Simulation summary

RuB2 (Fddd) / PET-OMAD-S (machine-learned potential) / frequency of the lowest Γ-point optical mode (negative values denote imaginary frequencies) 268.9 1/cm / coefficient of linear expansion at room temperature averaged over the three principal axes 3.950 ppm/°C / macroscopic Grüneisen parameter at room temperature 1.026 / constant-pressure heat capacity at room temperature 51.33 J/(mol K) / 298.15 K entropy 39.03 J/(mol K)
Li6AuZn (Pm-3, #200) / PBEsol, quasi-harmonic to first order, at constant pressure, with the electrons' part, if any / constant-pressure heat capacity at room temperature calculated with PBEsol 188.8 J/(mol K)
wurtzite BP (P63mc) / GGA-PBEsol / 298.15 K entropy 20.08 J/(mol K) [experiment: BP (cubic, F-43m): standard entropy 6.4 cal/(mol K) (298 K)]
Mg3CdTe4 (Cm) / PET-OMAD-S (machine-learned potential) / coefficient of linear expansion at room temperature averaged over the three principal axes 3.068 ppm/°C / macroscopic Grüneisen parameter at room temperature 0.287 / constant-pressure heat capacity at room temperature 189.84 J/(mol K) / 298.15 K entropy 332.96 J/(mol K)